A Te_In center in In2Te2Se [Cc, no. 9] (Wyckoff site 4a, x = 0.05, y = 0.26, z = 0.51) was studied in r2SCAN+rVV10 with HSE06 band edges, where its transition level ε(2+/+) measured from the VBM equals 0.04 eV, its transition level ε(2+/+) measured down from the CBM equals 1.65 eV, its transition level ε(0/-) measured from the VBM equals 0.86 eV, its transition level ε(0/-) measured down from the CBM equals 0.83 eV, its transition level ε(-/2-) measured from the VBM equals 1.58 eV and its transition level ε(-/2-) measured down from the CBM equals 0.10 eV.
An O_As center in AlAs was studied in DD-RSH-CAM, where its transition level ε(0/-) measured from the VBM equals 1.64 eV and its transition level ε(0/-) measured down from the CBM equals 0.61 eV.
A Bi_Zr center in monoclinic ZrO2 was studied in DD-RSH-CAM, where its transition level ε(+/-) measured from the VBM equals 2.45 eV and its transition level ε(+/-) measured down from the CBM equals 3.82 eV.
A V_As center in InAsSe [Pnma, no. 62] was studied in r2SCAN+rVV10 with HSE06 band edges, where its transition level ε(0/-) measured from the VBM equals 0.05 eV and its transition level ε(0/-) measured down from the CBM equals 1.20 eV.
A N_O center in Zn2SiO4 [I-42d, no. 122] was studied in r2SCAN with HSE06 band edges, where its transition level ε(0/-) measured from the VBM equals 3.06 eV and its transition level ε(0/-) measured down from the CBM equals 1.68 eV.
Within r2SCAN with HSE06 band edges, a H_i center in Ga2AlN3 [Imm2, no. 44] is found to have a transition level ε(+/-) measured from the VBM of 2.79 eV and a transition level ε(+/-) measured down from the CBM of 0.98 eV.
A V_Hg center in beta-HgS was studied in r2SCAN+rVV10 with HSE06 band edges, where its transition level ε(2+/+) measured from the VBM equals 0.38 eV, its transition level ε(2+/+) measured down from the CBM equals 0.01 eV, its transition level ε(+/0) measured from the VBM equals 0.39 eV and its transition level ε(+/0) measured down from the CBM equals 0.00 eV.
Si on Ti's site in baddeleyite-type TiO2 [P21/c] was studied in r2SCAN with HSE06 band edges, where its transition level ε(+/0) measured from the VBM equals 0.76 eV and its transition level ε(+/0) measured down from the CBM equals 3.08 eV.
Within r2SCAN with HSE06 band edges, interstitial O in ilmenite-type LiNbO3 [R-3] is found to have a transition level ε(4+/3+) measured from the VBM of 0.68 eV, a transition level ε(4+/3+) measured down from the CBM of 4.82 eV, a transition level ε(3+/2+) measured down from the CBM of 4.49 eV, a transition level ε(2+/+) measured from the VBM of 1.26 eV and a transition level ε(2+/+) measured down from the CBM of 4.24 eV.
Within r2SCAN+rVV10 with HSE06 band edges, a Ni_Sb center in Sb4Se3S3 [Pmc21, no. 26] (2b site (0.5, 0.42, 0.94)) is found to have a transition level ε(+/-) measured from the VBM of 0.46 eV, a transition level ε(+/-) measured down from the CBM of 1.03 eV, a transition level ε(-/2-) measured from the VBM of 0.94 eV, a transition level ε(-/2-) measured down from the CBM of 0.56 eV, a transition level ε(2-/3-) measured from the VBM of 1.25 eV and a transition level ε(2-/3-) measured down from the CBM of 0.24 eV.
The complex formed by P substituting for C and vanadium substituting for Si in 4H-SiC [P63mc, no. 186] was studied in HSE06 (remark: at or just beyond a band edge in HSE06), where its transition level ε(0/-) measured from the VBM equals 3.23 eV and its transition level ε(0/-) measured down from the CBM equals -0.09 eV.
Within DD-RSH-CAM, O vacancy in BaSi4O9 [P-6c2] (site 12l at 0.11 0.44 0.11) (remark: further charges may be stable) is found to have a transition level ε(2+/+) measured from the VBM of 3.79 eV, a transition level ε(2+/+) measured down from the CBM of 4.71 eV, a transition level ε(+/0) measured from the VBM of 4.89 eV and a transition level ε(+/0) measured down from the CBM of 3.61 eV.
Interstitial Si in Ca2SiS4 [Pnma] was studied in r2SCAN with HSE06 band edges, where its transition level ε(4+/2+) measured from the VBM equals 0.78 eV, its transition level ε(4+/2+) measured down from the CBM equals 3.47 eV, its transition level ε(2+/+) measured from the VBM equals 1.98 eV, its transition level ε(2+/+) measured down from the CBM equals 2.27 eV, its transition level ε(+/0) measured from the VBM equals 1.98 eV and its transition level ε(+/0) measured down from the CBM equals 2.27 eV.
Within HSE06, a Sn_Ga center in ZnGa2SiAs4 [I-42m, no. 121] is found to have a transition level ε(+/0) measured from the VBM of 1.68 eV and a transition level ε(+/0) measured down from the CBM of 0.00 eV.
An Ir_Hf center in o-HfO2 [Pca21, no. 29] was studied in HSE06, where its transition level ε(3+/2+) measured from the VBM equals 0.21 eV, its transition level ε(3+/2+) measured down from the CBM equals 5.88 eV, its transition level ε(2+/+) measured from the VBM equals 0.60 eV, its transition level ε(2+/+) measured down from the CBM equals 5.49 eV, its transition level ε(+/0) measured from the VBM equals 1.56 eV and its transition level ε(+/0) measured down from the CBM equals 4.52 eV.
Within DD-RSH-CAM, a H_i center in tetragonal scheelite BiVO4 is found to have a transition level ε(+/0) measured from the VBM of 1.67 eV and a transition level ε(+/0) measured down from the CBM of 2.24 eV.